DFT results

When the Mn-Fe-Pt-Pd compound MnFe$_{4}$Pt$_{2}$Pd$_{3}$ (Pm) is calculated with PBE, the unit-cell volume (Z = 1) is 141.2 Å³.
We ran r2SCAN on CsLiMnTe2 (I-4m2) and found that its unit-cell volume is 328.0 Å³ and its number of atoms in the cell is 10.
We ran HSE06 on aluminum tetraoxycarbide (I$\bar{4}$) and found that its unit-cell volume (Z = 2) is 210.3 Å³.
We ran GFN1-xTB (tight binding) on Ag (Fm-3m) and found that its unit-cell volume (4 atoms) is 75.72 Å³ and its volume per atom is 18.93 Å³.
We ran PBEsol on GeHfO$_{8}$Si$_{2}$ (P1) and found that its unit-cell volume (Z = 2) is 239.5 Å³ and its volume per atom is 9.978 Å³.
We ran r2SCAN on strontium cyanamide (I4/mcm) and found that its unit-cell volume (16 atoms) is 223.4 Å³.
When AuHNaPS$_{4}$ (P1) is calculated with r2SCAN+SOC, the unit-cell volume is 187.2 Å³ and the number of formula units Z is 1.
We ran r2SCAN on the Nb-Rh-Ir compound NbRh$_{6}$Ir$_{2}$ (C2/m) and found that its unit-cell volume is 255.8 Å³, its number of atoms in the cell is 18 and its volume per atom is 14.21 Å³.
We ran SevenNet-l3i5 (machine-learned potential) on KSrFe$_{4}$As$_{4}$ (potassium strontium iron arsenide) (C2/m) and found that its unit-cell volume is 379.0 Å³ and its number of atoms in the cell is 20.
We ran LDA on AgLiNbO$_{6}$Ta (R3) and found that its unit-cell volume (hexagonal axes) is 332.0 Å³ and its number of formula units Z is 3.
When CdZn$_{6}$Se$_{7}$ (cadmium zinc selenide) (R3m) is calculated with r2SCAN, the unit-cell volume (hexagonal axes, 42 atoms) is 988.9 Å³.
We ran PBEsol on double perovskite Ba$_{2}$MoNiO$_{6}$ and found that its unit-cell volume (Z = 4) is 510.8 Å³.